apatite pentacalcium fluoride triphosphate
functional: r2SCAN meta-GGA
B0: 95 GPa
measured: bulk modulus = 94 GPa (apatite, powder, natural mineral, isotropic compact, extrapolated from high pressure to full density, ultrasonic wave propagation)

glassy Si0.94Sr0.06O0.48N0.974
functional: r²SCAN+rVV10
remark: a learned potential made the glass
constant-volume specific heat (harmonic approximation, 500 K): 0.902 J/(g K)
constant-volume specific heat (harmonic approximation, 600 K): 0.966 J/(g K)

C16H13N3S in #2
functional: r²SCAN+rVV10
EFG tensor eigenvalue Vzz for S: -25.0 ×10²¹ V/m²
electric field gradient asymmetry η at the sulfur nucleus: 0.70
magnitude of e²qQ/h at the S site: 42.0 MHz
highest S NQR frequency: 22.7 MHz

Ni2ZnB in #12
functional: r2SCAN meta-GGA
ratio of absorption cross-section to particle volume for a small sphere suspended in water at wavelengths of 400 to 700 nm: 17 μm²/μm³
ratio of absorption cross-section to particle volume for a small sphere suspended in water at wavelengths of 700 to 1350 nm: 6.7 μm²/μm³

CsAgO in #139
functional: r²SCAN+rVV10 shifted to the HSE06 gap
zero-frequency electronic refractive index: 1.96
optical dielectric constant: 3.86
refractive index at a wavelength of 589 nm: 2.05
long-wavelength birefringence: 0.141
birefringence (λ = 589 nm): 0.181
direct absorption onset at α = 1 μm⁻¹: 3.24 eV

Sr2Au5Sn3 in #72
functional: r2SCAN meta-GGA
resistivity–mean free path product along the worst axis: 29.6 ×10⁻¹⁶ Ω m²

AlP(110) [F-43m]/ZnSiAs2(110) [I-42d], coincidence cell 2
functional: r²SCAN+rVV10 with HSE06 band edges
remark: this method missed its lab check
valence band offset of AlP with respect to ZnSiAs2: -0.98 eV
conduction band offset of AlP with respect to ZnSiAs2: -0.41 eV

RhPt2Zn in #12
functional: HSEsol
near-Fermi-level density of states (DOS, window half-width ≈ 0.4 eV): 0.506 states/eV per atom